[r2SCAN meta-GGA] BaSnN₂ (barium tin nitride) (space group P6₃/mmc): cell volume V = 125.2 Å³, number of atoms in the cell = 8